Calculated properties

compound, symmetry, functional, result
AgRb₅O₂Te, P4/mmm, r²SCAN, unit-cell volume (Z = 1) 307.2 Å³
In₂Cu₃Au, P-6m2, MACE-MPA-0 (machine-learned potential), unit cell volume (Z = 1) 102.2 Å³
C14H20N2O2, P21, r2SCAN+rVV10, conventional cell volume 601.2 Å³; number of formula units Z 2; volume per atom 7.910 Å³
Sn₅S₃Se₇, Cm, rev-vdW-DF2, volume of the unit cell 775.5 Å³; number of formula units Z 2; volume per atom 25.85 Å³
Pb₂Ge₃, R3m, PET-OMat-S (machine-learned potential), "unit cell volume (hexagonal axes, Z = 6) 943.4 Å³"
Ba₄SiI₄, C2/m, r2SCAN+rVV10, volume of the conventional unit cell 841.0 Å³; number of atoms in the cell 18
WMoTe4, Cm, rev-vdW-DF2, volume of the unit cell (12 atoms) 307.0 Å³
wolframite-type MoNiO₄, P2/c, r2SCAN+U, unit cell volume (Z = 2) 127.6 Å³
Mo₂ZrHf₃N₆, P-6m2, rVV10, unit cell volume 138.2 Å³; number of formula units Z 1
Sr₂Ge, Fm-3m, r2SCAN-L, unit-cell volume 446.2 Å³; number of atoms in the cell 12
galena (PbS), Fm-3m, "r2SCAN+rVV10, at 300 K with vibrations", unit cell volume 214.1 Å³; number of atoms in the cell 8; volume per atom 26.76 Å³
SrO₄, Immm, r²SCAN, unit-cell volume 139.9 Å³; number of atoms in the cell 10